Calculated properties

cubic Ag2PdCl6 (Fm-3m, no. 225) by HSEsol => volume of the unit cell (Z = 4) 790.6 Å³
TaPt5Zn (P4/mmm) by r2SCAN => volume of the unit cell (Z = 1) 111.3 Å³
rhombohedral Na3HgF6 (R3, no. 146) by r2SCAN => volume of the unit cell (hexagonal axes, Z = 3) 427.9 Å³, volume per atom 14.26 Å³
ScZr4S8 (R-3m) by r2SCAN => volume of the unit cell (hexagonal axes) 832.7 Å³, number of formula units Z 3, volume per atom 21.35 Å³